First-principles data

1. Cu₂HgGeSeS₃ (Cm, monoclinic): DFT (r2SCAN) vibrational entropy (50 K) 46.4 J/(mol K), vibrational entropy (100 K) 110.4 J/(mol K), vibrational entropy (200 K) 212.8 J/(mol K), vibrational entropy (298 K) 284.0 J/(mol K), vibrational entropy (600 K) 417.6 J/(mol K), vibrational entropy (1000 K) 518.4 J/(mol K)
2. NiSn (P6₃/mmc, hexagonal): PBEsol+DMFT electronic heat capacity coefficient γ 2.950 mJ/(mol K²)
3. Fe₂Rh₉Cu (P4/mmm, tetragonal): DFT (r2SCAN) energy above hull 44 meV/atom, cohesive energy 5.23 eV/atom, states at Fermi level 0.94 per eV per atom, unenhanced Sommerfeld coefficient 26.5 mJ/(mol K²), density 11.34 g/cm³
4. amorphous La₀.₆₂Si₀.₂₃Hf₀.₀₉Al₀.₀₆O₁.₆₆: r2SCAN+rVV10 (remark: a learned potential made the glass) vibrational entropy at 300 K 2.67 k_B per atom, zero-point energy 66.9 meV/atom
5. Ti₃Rh₄Cu (P4/mmm, tetragonal): DFT (r2SCAN) energy above hull 28 meV/atom, cohesive energy 5.69 eV/atom, states at Fermi level 0.65 per eV per atom, unenhanced Sommerfeld coefficient 12.32 mJ/(mol K²), density 9.09 g/cm³
6. ZrHfCrC (P6̄m2, hexagonal): PBEsol+DMFT electronic heat capacity coefficient γ 12.520 mJ/(mol K²)
7. CoZnIn (Pmmm): DFT (r2SCAN) energy above hull 90 meV/atom, cohesive energy 2.83 eV/atom, states at Fermi level 0.28 per eV per atom, unenhanced Sommerfeld coefficient 2.01 mJ/(mol K²), density 7.78 g/cm³
8. Zr₂Ni₉Sb (P4/mmm, tetragonal): DFT (r2SCAN) energy above hull 52 meV/atom, cohesive energy 4.95 eV/atom, states at Fermi level 0.36 per eV per atom, unenhanced Sommerfeld coefficient 10.2 mJ/(mol K²), density 9.04 g/cm³, formation energy with spin-orbit coupling -0.304 eV/atom
9. cadmium oxide (CdO) (P4₂/mnm, tetragonal): DFT (r2SCAN) lowest optical phonon at the zone centre (negative if imaginary) 30.63 cm⁻¹, mean Grüneisen parameter at 300 K -0.069, heat capacity at constant pressure at 300 K 42.46 J/(mol K), entropy at 298.15 K 58.48 J/(mol K) [experiment: CdO (fcc, Fm-3m): standard entropy 54.8 J/(mol K) (298 K); CdO (rock-salt, Fm-3m): heat capacity 43.4 J/(mol K)]
10. Ba2Pt4CuZn3 (P-4m2): DFT (r2SCAN) energy above hull 80 meV/atom, cohesive energy 4.13 eV/atom, states at Fermi level 0.25 per eV per atom, unenhanced Sommerfeld coefficient 6.0 mJ/(mol K²), density 10.79 g/cm³, formation energy with spin-orbit coupling -0.583 eV/atom
11. Fe₂NiPt₆ (Fmmm, orthorhombic): DFT (r2SCAN) energy above hull 1 meV/atom, cohesive energy 5.63 eV/atom, states at Fermi level 0.43 per eV per atom, unenhanced Sommerfeld coefficient 9.09 mJ/(mol K²), density 17.4 g/cm³, formation energy with spin-orbit coupling -0.266 eV/atom
12. Ti₄CrPd₃(1 1 0) surface (P4/mmm, tetragonal), 4.1 Å thick film: PBEsol+DMFT electronic heat capacity coefficient γ 45.952 mJ/(mol K²)